Crystal	Symmetry	Theory	Result
monoclinic MgLa4Ag2Cu	C2/m	hybrid DFT (HSE06)	unit cell volume 451.1 Å³; number of atoms in the cell 16
Cs3ClBr2	P-3m1	MACE-MPA-0 (machine-learned potential)	unit cell volume (Z = 1) 284.5 Å³; volume per atom 47.42 Å³
Th2CAs	R-3m	DFT (r2SCAN)	unit cell volume (hexagonal axes) 277.3 Å³; number of formula units Z 3; volume per atom 23.11 Å³
tetragonal RhCuAl2	P4/mmm	BEEF-vdW	unit cell volume (4 atoms) 54.30 Å³
titanium dioxide-II	-	DFT (r2SCAN)	unit cell volume (Z = 4) 123.2 Å³; volume per atom 10.27 Å³
monoclinic C4O2Se4	P21/c	DFT-LDA	unit cell volume 348.6 Å³; number of formula units Z 2; volume per atom 17.43 Å³
Ir2NiAgAl4	Cmmm	DFT (PBEsol)	unit cell volume (Z = 2) 216.9 Å³; volume per atom 13.56 Å³
wurtzite boron phosphide	-	r²SCAN+rVV10	unit cell volume 46.52 Å³; number of atoms in the cell 4
orthorhombic C2Cl6Br5SeTa	Cmc21	rVV10	unit cell volume 1718 Å³; number of formula units Z 4
orthorhombic SrCa3Lu8O16	Pmc21	DFT (r2SCAN)	unit cell volume (56 atoms) 747.0 Å³
cubic Ag2O	Pn-3m	SevenNet-l3i5 (machine-learned potential)	unit cell volume (Z = 2) 113.6 Å³
monoclinic Cu16Cd8Sn7MoTe24Se7F	Cm	r²SCAN+rVV10	unit cell volume 3615 Å³; number of atoms in the cell 128
tetragonal RbLaSn2S6	P4/mmm	DFT (PBEsol)	unit cell volume (Z = 1) 245.5 Å³; volume per atom 24.55 Å³
tetragonal HoRu2Si2	I4/mmm	DFT (r2SCAN)	unit cell volume (10 atoms) 163.7 Å³; volume per atom 16.37 Å³
triclinic SbP4O12	P-1	DFT (r2SCAN)	unit cell volume (Z = 2) 466.5 Å³; volume per atom 13.72 Å³
tetragonal Nb8Fe	I4/mmm	GFN1-xTB (tight binding)	unit cell volume 325.6 Å³; number of atoms in the cell 18
orthorhombic LuCoZn	Imma	DFT (r2SCAN)	unit cell volume 187.0 Å³; number of formula units Z 4; volume per atom 15.59 Å³
orthorhombic Cu4In4Se5S3	Imm2	DFT (r2SCAN)	unit cell volume 744.6 Å³; number of atoms in the cell 32
potassium sodalite (K4Al3Si3O12Cl)	-	DFT (r2SCAN)	unit cell volume (Z = 2) 799.9 Å³
cubic YbScAu2	Fm-3m	r²SCAN+rVV10	unit cell volume 329.0 Å³; number of atoms in the cell 16
orthorhombic aluminum arsenate	C2221	hybrid DFT (HSE06)	unit cell volume (24 atoms) 387.1 Å³
orthorhombic TiOS	Cmmm	vdW-DF-C09	unit cell volume (12 atoms) 168.0 Å³
monoclinic Hf2ZrS6	Cm	hybrid DFT (HSE06)	unit cell volume 412.8 Å³; number of atoms in the cell 18
NaCaSb	F-43m	PET-OMat-S+D3(BJ) (machine-learned potential)	unit cell volume 384.2 Å³; number of formula units Z 4